DFT results

Within r2SCAN, Y12Ni5Sn (Immm, orthorhombic) is found to have an energy above hull of 0.0 meV/atom, a cohesive energy of 4.58 eV/atom, a states at Fermi level of 0.89 per eV per atom, an unenhanced Sommerfeld coefficient of 37.6 mJ/(mol K²), a density of 5.48 g/cm³ and a formation energy with spin-orbit coupling of -0.357 eV/atom. ZrTe2S (P21/m, monoclinic) was studied in r2SCAN+rVV10, where its energy above hull equals 55 meV/atom, its cohesive energy equals 4.56 eV/atom, its states at Fermi level equals 0.18 per eV per atom, its unenhanced Sommerfeld coefficient equals 1.68 mJ/(mol K²), its density equals 5.72 g/cm³ and its formation energy with spin-orbit coupling equals -1.038 eV/atom. Hf2CoCu3Al2 (P3m1) was studied in r2SCAN, where its energy above hull equals 47 meV/atom, its cohesive energy equals 4.91 eV/atom, its states at Fermi level equals 0.45 per eV per atom, its unenhanced Sommerfeld coefficient equals 8.48 mJ/(mol K²), its density equals 9.25 g/cm³ and its formation energy with spin-orbit coupling equals -0.373 eV/atom. Zr5Pd3 (Pmmm, orthorhombic) was studied in r2SCAN, where its energy above hull equals 33 meV/atom, its cohesive energy equals 5.60 eV/atom, its states at Fermi level equals 0.77 per eV per atom, its unenhanced Sommerfeld coefficient equals 14.56 mJ/(mol K²) and its density equals 8.16 g/cm³. ZrIr6Al5 (Cmmm) was studied in r2SCAN, where its energy above hull equals 51 meV/atom, its cohesive energy equals 6.52 eV/atom, its states at Fermi level equals 0.24 per eV per atom, its unenhanced Sommerfeld coefficient equals 6.8 mJ/(mol K²), its density equals 13.38 g/cm³ and its formation energy with spin-orbit coupling equals -0.961 eV/atom. Mo2AlSi (P4mm) was studied in r2SCAN, where its energy above hull equals 98 meV/atom, its cohesive energy equals 5.17 eV/atom, its states at Fermi level equals 0.35 per eV per atom, its unenhanced Sommerfeld coefficient equals 3.32 mJ/(mol K²) and its density equals 7.09 g/cm³. Y6Sb2PTe3 (C2/m, monoclinic) was studied in r2SCAN+rVV10, where its energy above hull equals 14 meV/atom, its cohesive energy equals 5.18 eV/atom, its states at Fermi level equals 0.32 per eV per atom, its unenhanced Sommerfeld coefficient equals 9.1 mJ/(mol K²), its density equals 5.84 g/cm³ and its formation energy with spin-orbit coupling equals -1.613 eV/atom. RuRhPt2 (R3m) was studied in r2SCAN, where its energy above hull equals 25 meV/atom, its cohesive energy equals 5.79 eV/atom, its states at Fermi level equals 1.15 per eV per atom, its unenhanced Sommerfeld coefficient equals 10.80 mJ/(mol K²), its density equals 17.04 g/cm³ and its formation energy with spin-orbit coupling equals -0.006 eV/atom. Within r2SCAN, Mn2Pd9Bi (P4/mmm, tetragonal) is found to have an energy above hull of 6 meV/atom, a cohesive energy of 4.12 eV/atom, a states at Fermi level of 0.63 per eV per atom, an unenhanced Sommerfeld coefficient of 17.9 mJ/(mol K²), a density of 11.3 g/cm³ and a formation energy with spin-orbit coupling of -0.300 eV/atom. Y2CoC (Immm, orthorhombic) was studied in r2SCAN+rVV10, where its energy above hull equals 48 meV/atom, its cohesive energy equals 5.64 eV/atom, its states at Fermi level equals 0.58 per eV per atom, its unenhanced Sommerfeld coefficient equals 5.48 mJ/(mol K²) and its density equals 5.10 g/cm³. Within r2SCAN, Cu3Al2 (R-3m, rhombohedral) is found to have an energy above hull of 39 meV/atom, a cohesive energy of 3.97 eV/atom, a states at Fermi level of 0.16 per eV per atom, an unenhanced Sommerfeld coefficient of 1.90 mJ/(mol K²) and a density of 6.45 g/cm³. When Cu3Al2 (δ) is measured, the density is 6.25 g/cm³. Within r2SCAN+rVV10, Y8Ge3Te4Se (R-3m) is found to have an energy above hull of 0.0 meV/atom, a cohesive energy of 5.30 eV/atom, a states at Fermi level of 0.26 per eV per atom, an unenhanced Sommerfeld coefficient of 9.8 mJ/(mol K²), a density of 5.82 g/cm³ and a formation energy with spin-orbit coupling of -1.565 eV/atom. La2CuSn (P21/m) was studied in r2SCAN, where its energy above hull equals 86 meV/atom, its cohesive energy equals 4.29 eV/atom, its states at Fermi level equals 0.58 per eV per atom, its unenhanced Sommerfeld coefficient equals 5.48 mJ/(mol K²), its density equals 6.54 g/cm³ and its formation energy with spin-orbit coupling equals -0.539 eV/atom. EuNiGe (P21/c, monoclinic) was studied in r2SCAN, where its energy above hull equals 0.0 meV/atom, its cohesive energy equals 4.20 eV/atom, its states at Fermi level equals 0.57 per eV per atom, its unenhanced Sommerfeld coefficient equals 4.02 mJ/(mol K²) and its density equals 7.74 g/cm³. Sr4P (Pm-3m) was studied in r2SCAN+rVV10, where its energy above hull equals 100 meV/atom, its cohesive energy equals 2.81 eV/atom, its states at Fermi level equals 0.61 per eV per atom, its unenhanced Sommerfeld coefficient equals 7.15 mJ/(mol K²) and its density equals 2.82 g/cm³. Within r2SCAN, Nb2Cr4Zn3C3 (C2/c, monoclinic) is found to have an energy above hull of 45 meV/atom, a cohesive energy of 4.72 eV/atom, a states at Fermi level of 0.25 per eV per atom, an unenhanced Sommerfeld coefficient of 7.2 mJ/(mol K²) and a density of 7.26 g/cm³. Within r2SCAN, Sc6Mg5Ge (Cmmm, orthorhombic) is found to have an energy above hull of 62 meV/atom, a cohesive energy of 3.22 eV/atom, a states at Fermi level of 0.79 per eV per atom, an unenhanced Sommerfeld coefficient of 22.3 mJ/(mol K²) and a density of 2.90 g/cm³. La2YAg2 (P4/mbm, tetragonal) was studied in r2SCAN, where its energy above hull equals 42 meV/atom, its cohesive energy equals 3.74 eV/atom, its states at Fermi level equals 1.15 per eV per atom, its unenhanced Sommerfeld coefficient equals 13.55 mJ/(mol K²) and its density equals 6.63 g/cm³. Within r2SCAN, Sc7InS5 (Cmcm, orthorhombic) is found to have an energy above hull of 6 meV/atom, a cohesive energy of 5.23 eV/atom, a states at Fermi level of 0.61 per eV per atom, an unenhanced Sommerfeld coefficient of 18.7 mJ/(mol K²) and a density of 3.93 g/cm³. Pd8Pt2In (C2/m) was studied in r2SCAN, where its energy above hull equals 5 meV/atom, its cohesive energy equals 4.43 eV/atom, its states at Fermi level equals 1.30 per eV per atom, its unenhanced Sommerfeld coefficient equals 33.7 mJ/(mol K²), its density equals 13.37 g/cm³ and its formation energy with spin-orbit coupling equals -0.204 eV/atom. Within r2SCAN, Y6Zn5Ga (Cmmm, orthorhombic) is found to have an energy above hull of 11 meV/atom, a cohesive energy of 3.35 eV/atom, a states at Fermi level of 0.86 per eV per atom, an unenhanced Sommerfeld coefficient of 24.2 mJ/(mol K²) and a density of 5.68 g/cm³. La8CoRh2Pt (P2/m) was studied in r2SCAN, where its energy above hull equals 69 meV/atom, its cohesive energy equals 4.89 eV/atom, its states at Fermi level equals 0.77 per eV per atom, its unenhanced Sommerfeld coefficient equals 21.8 mJ/(mol K²), its density equals 6.75 g/cm³ and its formation energy with spin-orbit coupling equals -0.489 eV/atom. Within r2SCAN, Sr2RuIrSi2 (P-4m2, tetragonal) is found to have an energy above hull of 0.0 meV/atom, a cohesive energy of 5.14 eV/atom, a states at Fermi level of 0.41 per eV per atom, an unenhanced Sommerfeld coefficient of 5.82 mJ/(mol K²), a density of 5.87 g/cm³ and a formation energy with spin-orbit coupling of -0.743 eV/atom. Within r2SCAN, La3Cu2 (P4/mbm) is found to have an energy above hull of 59 meV/atom, a cohesive energy of 3.99 eV/atom, a states at Fermi level of 1.06 per eV per atom, an unenhanced Sommerfeld coefficient of 12.50 mJ/(mol K²) and a density of 6.71 g/cm³.